DFT results

tetragonal BaRh$_{2}$Sb$_{2}$ (space group I4/mmm, tetragonal); TM; unit cell volume: 240.3 Å³; number of formula units Z: 2
monoclinic HfNb$_{3}$O$_{8}$ (space group C2/m, monoclinic); PET-OMat-S (machine-learned potential); unit cell volume (24 atoms): 299.0 Å³; volume per atom: 12.46 Å³
tetragonal RuAl$_{2}$ (space group I4/mmm, tetragonal); optB88-vdW; unit cell volume (6 atoms): 85.66 Å³
orthorhombic Sc$_{2}$Al$_{3}$AgSe$_{8}$ (space group Imm2, orthorhombic); PBEsol; unit cell volume: 637.3 Å³; number of atoms in the cell: 28; volume per atom: 22.76 Å³
Ti2Ag (space group I4/mmm); PBEsol; unit cell volume: 99.60 Å³; number of formula units Z: 2; volume per atom: 16.60 Å³
monoclinic Hf$_{2}$ZrTiN$_{4}$ (space group C2/m, monoclinic); r²SCAN; unit cell volume: 180.3 Å³; number of formula units Z: 2
orthorhombic Lu$_{2}$PdO$_{4}$ (space group Cmce, orthorhombic); r²SCAN; unit cell volume: 354.2 Å³; number of atoms in the cell: 28
orthorhombic TlFeBr$_{3}$ (space group Pnma, orthorhombic); r²SCAN; unit cell volume: 565.1 Å³; number of formula units Z: 4
fluorite-type PtGa$_{2}$ (space group Fm-3m, cubic); PBE; unit cell volume (12 atoms): 219.8 Å³; volume per atom: 18.32 Å³
KI (space group Fm-3m); LDA; unit cell volume: 316.3 Å³; number of atoms in the cell: 8; volume per atom: 39.53 Å³
hexagonal LaAuSn (space group P6$_{3}$mc, hexagonal); PET-OMat-S (machine-learned potential); unit cell volume: 158.9 Å³; number of formula units Z: 2
monoclinic BaB$_{2}$Se$_{4}$ (space group Cc, monoclinic); PBE; unit cell volume: 716.0 Å³; number of formula units Z: 4
La2Ta2O9 (space group C2/m); MACE-MPA-0 (machine-learned potential); unit cell volume (26 atoms): 392.0 Å³; volume per atom: 15.08 Å³
Zr2Ti2PbSb (space group I4mm); HSE06; unit cell volume: 250.1 Å³; number of atoms in the cell: 12
monoclinic C$_{6}$H$_{4}$Cl$_{2}$N$_{2}$O$_{2}$ (space group P2$_{1}$/c, monoclinic); r²SCAN+rVV10; unit cell volume (Z = 4): 745.6 Å³; volume per atom: 11.65 Å³
rhombohedral ZnTlInO$_{4}$ (space group R3m, rhombohedral); PBE; unit cell volume (hexagonal axes, Z = 3): 297.8 Å³; volume per atom: 14.18 Å³
orthorhombic BaSm$_{2}$CoO$_{5}$ (space group Immm, orthorhombic); r²SCAN+U; unit cell volume (Z = 2): 261.5 Å³; volume per atom: 14.53 Å³
cubic Ti$_{6}$HgAlN$_{2}$ (space group Fm-3m, cubic); r²SCAN; unit cell volume: 565.6 Å³; number of atoms in the cell: 40
hexagonal Nb$_{3}$GaC$_{2}$ (space group P6$_{3}$/mmc, hexagonal); r²SCAN+SOC; unit cell volume: 160.1 Å³; number of formula units Z: 2; volume per atom: 13.34 Å³
cubic Laves phase GdNi$_{2}$; r²SCAN; unit cell volume (Z = 8): 364.8 Å³; volume per atom: 15.20 Å³
orthorhombic In$_{2}$GaAl$_{2}$As$_{5}$ (space group Imm2, orthorhombic); PBEsol; unit cell volume: 496.5 Å³; number of atoms in the cell: 20
orthorhombic Ca$_{2}$Ni$_{3}$ (space group Cmce, orthorhombic); r²SCAN; unit cell volume (20 atoms): 354.6 Å³
Y2GaCu3O6 (space group C2/m); r²SCAN; unit cell volume (Z = 2): 331.4 Å³
BaCa3Se4 (space group P63/mmc); r²SCAN; unit cell volume: 454.9 Å³; number of formula units Z: 2